Simulation summary

the RPA on formation and cohesion (on r²SCAN's orbitals) run on O8 Sn1 Zr3 [P1, triclinic] (remark: from hcp Zr and white Sn) finished: formation energy by the RPA = -3.22 eV per atom
the RPA on formation and cohesion (on r²SCAN's orbitals) run on chalcopyrite magnesium silicon arsenide finished: formation energy by the RPA = -0.41 eV per atom
the RPA on formation and cohesion (on r²SCAN's orbitals) run on ordered In0.5Ga0.5As0.5P0.5 [R3m, rhombohedral] finished: formation energy by the RPA = -0.33 eV per atom, cohesive energy by the RPA = 3.17 eV per atom
the RPA on formation and cohesion (on r²SCAN's orbitals) run on α-strontium metasilicate [C2/c, monoclinic] finished: formation energy by the RPA = -3.32 eV per atom, cohesive energy by the RPA = 5.99 eV per atom; vs measured: formation enthalpy -1601 kJ/mol (298 K)
the RPA on formation and cohesion (on r²SCAN's orbitals) run on KLi2BO3 [Pnma] finished: formation energy by the RPA = -2.374 eV per atom